DFT results

At the r2SCAN+rVV10 level, Au(111)/SnNb₂O₆(100) shows a shortest distance across of 2.76 Å and an interface dipole of 1.40 eV.
At the r2SCANh level, Sr16Y7Bi8MnO48 in P-1 (remark: the magnetic order is undecided) shows a magnetic moment of 0.05 μB per atom.
According to r2SCAN meta-GGA, LaAg2Al10 in Fmmm has an electrons per atom (filled shells, Al 3p) of 2.1 and a band centre from the Fermi level (filled shells, Al 3p) of -4.16 eV.
According to r2SCAN with HSE06 band edges, fluorine replacing sulfur in Cu₂CdGeSeS₃ in No. 8 (2a site at x = 0.89, y = 0, z = 0.75, growth conditions giving the lowest defect formation energy) has a formation energy with Fermi level in mid gap of 1.23 eV.